First-principles data

kagome-staircase Ni₃V₂O₈ by rVV10 => unit cell volume 565.8 Å³, number of atoms in the cell 52
LaCuS2 (P63/mmc) by HSE06 => unit cell volume 237.1 Å³, number of atoms in the cell 8
beta-Ti₃Au (Pm-3n) by PBE => unit cell volume (Z = 2) 133.4 Å³
marcasite OsN₂ by PBEsol => unit cell volume (6 atoms) 53.59 Å³
Ga₂PN (P4/mmm) by r2SCAN => unit cell volume 53.29 Å³, number of atoms in the cell 4, volume per atom 13.32 Å³
HfSnO₄ (Pm) by LDA => unit cell volume (Z = 1) 65.41 Å³
IrPTe (Pmn21) by r2SCAN => unit cell volume 115.7 Å³, number of atoms in the cell 6, volume per atom 19.28 Å³
TaNbSi4P8 (Pm) by r²SCAN+D4 => unit cell volume 269.9 Å³, number of atoms in the cell 14, volume per atom 19.28 Å³